Formula & Space group & Method & Result \\
\hline
V2In & I4/mmm & r2SCAN & bulk resistivity times mean free path along the axis where the product is largest 61.6 ×10⁻¹⁶ Ω m² \\
Ta5Nb5Mo2 & C2/m & r2SCAN & bulk resistivity times mean free path along the axis where the product is largest 7.14 ×10⁻¹⁶ Ω m² \\
Y5Cu2Au & I4/mcm & r2SCAN & bulk resistivity times mean free path along the axis where the product is largest 40.6 ×10⁻¹⁶ Ω m²; spin polarisation of the current 3 % \\
Y2AsTe & P63/mmc & r2SCAN+rVV10 & bulk resistivity times mean free path along the axis where the product is largest 153 ×10⁻¹⁶ Ω m² \\
La4AgTe2Se & P2/m & r2SCAN+rVV10 & bulk resistivity times mean free path along the axis where the product is largest 39.0 ×10⁻¹⁶ Ω m²; spin polarisation of the current -10 % \\
BaBiO3 & Imma & r2SCAN & bulk resistivity times mean free path along the axis where the product is largest 32.4 ×10⁻¹⁶ Ω m² \\
La6Bi2Sb3Te & C2/m & r2SCAN+rVV10 & bulk resistivity times mean free path along the axis where the product is largest 60.3 ×10⁻¹⁶ Ω m² \\
Ti2TaPd8 & C2/m & r2SCAN & bulk resistivity times mean free path along the axis where the product is largest 31.1 ×10⁻¹⁶ Ω m² \\
La2InSi2 & P4/mbm & r2SCAN & bulk resistivity times mean free path along the axis where the product is largest 28.5 ×10⁻¹⁶ Ω m² \\
Mg2AuIn8 & P4/mmm & r2SCAN & bulk resistivity times mean free path along the axis where the product is largest 11.1 ×10⁻¹⁶ Ω m² \\
Ca2La2Ru & P4/mmm & r2SCAN & bulk resistivity times mean free path along the axis where the product is largest 31.9 ×10⁻¹⁶ Ω m² \\
ZrTaN & P4/nmm & r2SCAN & bulk resistivity times mean free path along the axis where the product is largest 15.0 ×10⁻¹⁶ Ω m² \\
Ca3Y & R-3m & r2SCAN & bulk resistivity times mean free path along the axis where the product is largest 55.0 ×10⁻¹⁶ Ω m² \\
NbS & Cm & r2SCAN & bulk resistivity times mean free path along the axis where the product is largest 145 ×10⁻¹⁶ Ω m² \\
Ir4Ga3Al & P4/mmm & r2SCAN & bulk resistivity times mean free path along the axis where the product is largest 23.7 ×10⁻¹⁶ Ω m² \\
Ba2Pd5B4 & C2/m & r2SCAN & bulk resistivity times mean free path along the axis where the product is largest 72.9 ×10⁻¹⁶ Ω m² \\
CaPdPtIn2 & P4/nmm & r2SCAN & bulk resistivity times mean free path along the axis where the product is largest 25.3 ×10⁻¹⁶ Ω m² \\
LaCuZn11 & C2/m & r2SCAN & bulk resistivity times mean free path along the axis where the product is largest 20.4 ×10⁻¹⁶ Ω m² \\
Ta3Ru2Rh & P4/mmm & r2SCAN & bulk resistivity times mean free path along the axis where the product is largest 28.3 ×10⁻¹⁶ Ω m² \\
Ca2Pd3Bi5 & Cmc21 & r2SCAN+rVV10 & bulk resistivity times mean free path along the axis where the product is largest 61.3 ×10⁻¹⁶ Ω m² \\
Sr2AgZn3Ge4 & P-4m2 & r2SCAN & bulk resistivity times mean free path along the axis where the product is largest 32.0 ×10⁻¹⁶ Ω m² \\
MgZr2Au & P4mm & r2SCAN & bulk resistivity times mean free path along the axis where the product is largest 19.6 ×10⁻¹⁶ Ω m² \\
CuNi2S3 & Fdd2 & r2SCAN & bulk resistivity times mean free path along the axis where the product is largest 31.7 ×10⁻¹⁶ Ω m²; spin polarisation of the current 46 % \\
Ag2Zn3 & Immm & r2SCAN & bulk resistivity times mean free path along the axis where the product is largest 10.8 ×10⁻¹⁶ Ω m² \\